Simulation summary

SrCa5O6 in C2/m, No. 12, at 300 K | r2SCAN | median free path of the heat carriers 48 nm | median group speed of heat-conducting phonon modes 4.1 km/s | median heat-carrier lifetime 9.7 ps
Mn5SnO8 in C2 | r2SCAN+U | number of 3d electrons per manganese atom in filled states 5.1 | occupied Mn 3d band centre relative to the VBM -3.40 eV | number of 5s electrons per tin atom in filled states 0.7 | occupied Sn 5s band centre relative to the VBM -8.24 eV | number of 5p electrons per tin atom in filled states 1.0 | occupied Sn 5p band centre relative to the VBM -5.85 eV
LiRa2AmO6 in Fm-3m, No. 225 | r2SCAN shifted to the HSE06 gap | direct optical absorption coefficient α at λ = 589 nm 0.00 per μm | maximum theoretical PV efficiency for a 0.5-micrometer-thick absorber (direct absorption only) 11.3 %
Sb2F7 in P2_1/m, No. 11, self-localized hole | r2SCAN+rVV10 | polaron stabilization energy 1.21 eV | height of the level above the top of the valence band 2.96 eV | strain energy of the distorted lattice 1.75 eV | hopping activation energy Ea 0.44 eV
Ba3Nb2O2(PO4)4 in P-1, No. 2, p-type conduction | HSE06 with spin–orbit coupling | Seebeck coefficient (1e+18 cm⁻³ doping, 300 K) 640 μV K⁻¹ | Seebeck coefficient (1e+19 cm⁻³ doping, 300 K) 442 μV K⁻¹ | Seebeck coefficient (1e+20 cm⁻³ doping, 300 K) 247 μV K⁻¹ | Seebeck coefficient (1e+21 cm⁻³ doping, 300 K) 74 μV K⁻¹
InTeS in P21/c | r2SCAN with spin–orbit coupling (remark: The undoped crystal's own electrons and holes change the coefficient by 10 μV/K or more up to 10¹⁹ per cm³ at 300 K, up to 10²⁰ at 600 K and up to 10²⁰ at 900 K, and the second set's often at heavier doping and lower temperature too. Those values hang on the gap, and on giving electrons and holes the same relaxation time. r2SCAN usually makes a gap too narrow. HSE06 gives these bands a gap of 0.46 eV) | intrinsic electrical conductivity divided by the relaxation time at 300 K 0.39 ×10¹⁸ per Ω m s | intrinsic electrical conductivity divided by the relaxation time at 600 K 3.1 ×10¹⁸ per Ω m s | intrinsic electrical conductivity divided by the relaxation time at 900 K 7.6 ×10¹⁸ per Ω m s
Cu2InSnS4 in I-42m | r2SCAN | Cu 3d partial density of states at the Fermi level per eV per Cu atom 0.17 | In 5s partial density of states at the Fermi level per eV per In atom 0.020 | In 5p partial density of states at the Fermi level per eV per In atom 0.084 | Sn 5s partial density of states at the Fermi level per eV per Sn atom 0.70 | Sn 5p partial density of states at the Fermi level per eV per Sn atom 0.037 | S 3p partial density of states at the Fermi level per eV per S atom 0.41
dibismuth trisulfate (Bi2(SO4)3) in C2/c, No. 15, Vac_{O}^×, site 8f at 0.15 0.25 0.58, O-rich | r2SCAN | defect formation energy without geometry optimisation 2.94 eV | change in net magnetisation 0.0 μ_B
Ge5Te6 in R-3, No. 148 | r2SCAN | compression modulus 23 GPa
Cs3Hg6Tl in R-3m | r2SCAN, from the Fermi surface | ⟨ħω_p⟩ 2.22 eV
Sr2NiUO6 in P21/c | HSE06 | theoretical smallest direct band-gap energy Eg,dir 3.28 eV | theoretical electronic band gap Eg with SOC included 2.99 eV
CuInW2O8 in C2/c, No. 15 | HSE06 | theoretical band gap Eg 1.69 eV
ordered Cd0.25Zn0.75S0.75Te0.25 in P3m1, No. 156, at 2 GPa | PBEsol | atomic volume 22.0 Å^3/atom
Rb2InGaAs2O in Cm, No. 8 | PBEsol (remark: doubtful) | directionally averaged hole effective mass (harmonic mean) 0.324 m_e
Ba2CaOs3O12 in C2 | HSE06 | theoretical smallest direct band-gap energy Eg,dir 1.45 eV
KNaCa2Cl6 in R3 | r2SCAN+rVV10 shifted to the HSE06 gap | ordinary refractive index at 589 nm 1.64 | index of refraction for c-polarized light (589 nm) 1.63
Hf2Rh4Pt2B in I4/mmm, No. 139 | r2SCAN | CIELAB lightness L* 76 | a* 2 | b* value -3 | chroma in the CIE L*a*b* colour space 3
SrMg2Al2N4 in Cm, No. 8 | r2SCAN (remark: signs depend on the cell's orientation) | electronic contribution to the electro-optic coefficient r62 0.93 pm/V | electronic contribution to the electro-optic coefficient r21 0.98 pm/V | electronic contribution to the electro-optic coefficient r11 -0.55 pm/V | electronic contribution to the electro-optic coefficient r31 -0.54 pm/V | electronic contribution to the electro-optic coefficient r53 -0.54 pm/V | electronic contribution to the electro-optic coefficient r51 0.35 pm/V
bismuth indate (BiInO3) in Pna2_1, No. 33, O diffusion via vacancies, ion charge: -2, path: the easiest that leads in all three directions | r2SCAN on a learned potential's paths | migration barrier Em for 3D percolation 0.60 eV
La2Pd4Ga3Bi in P-4m2, No. 115 | r2SCAN | D_calc 8.90 g/cm³
Ag2GeTe2S in Cmc21, electrons | HSE06 with spin–orbit coupling | maximum PF/τ at 300 K with a Seebeck coefficient of at least 100 μV/K in magnitude 1.4 ×10¹⁰ W/(m K² s)
TcFeSi in P3m1 | r2SCAN | enthalpy of formation -0.29 eV/atom
Nb4CoP in P4/mcc, No. 124 | PBEsol | density of states within about 0.4 eV of the Fermi energy 0.893 states/eV per atom
AgBiO2 in P21/m | optB86b-vdW | net spin moment 0.00 Bohr magnetons per atom
GaSb3(PO4)6 in R3, No. 146, at 300 K | r2SCAN | lattice heat conductivity 2.2 W/(m·K) | isotope-pure lattice thermal conductivity (LTC) 2.2 W/(m·K) | κL at 100 nm grain size 1.8 W/(m·K) | phononic thermal diffusivity 1.1 mm²/s | volumetric specific heat at constant volume 2.04 MJ/(m³ K) | anharmonic phonon line width in % of frequency (heat-capacity-weighted average) 2.3
Mg2AgGa3 in Fmmm, No. 69 | r2SCAN | bulk resistivity times mean free path along the axis where the product is largest 15.7 ×10⁻¹⁶ Ω m²
ordered Sn0.75Ge0.25S in P2/c, No. 13 | PBEsol | atomic volume 22.7 Å^3/atom
V6MnRu5 in Immm, No. 71 | r2SCAN | shortest V–Mn bond length 2.53 Å | shortest V–Ru bond length 2.56 Å
Hf5Sn2 in C2/m, No. 12 | r2SCAN | net spin moment 0.00 Bohr magnetons per atom
HfSc3Pd2Au6 in I4mm, No. 107 | vdW-DF-cx (remark: doubtful: it includes the strain energy of another functional's geometry) | excess enthalpy over a mechanical mixture of P4mm Sc2PdAu3 and P4mm Hf2PdAu3 -0.883 meV atom⁻¹
NiTiTeO6(210) slab in P4_2nm, No. 102 | r2SCAN (remark: may be polar) | surface energy per unit area 1.28 J/m^2
TiO2–Nb2O5–SiO2–WO3 glass (57.6 mol% TiO2, 17.6 mol% Nb2O5, 16.5 mol% SiO2, 8.2 mol% WO3) | r2SCAN with HSE06's shift (remark: a learned potential made the glass) | theoretical optical band gap Eg from the Tauc plot 4.075 eV | refractive index at 633 nm 2.160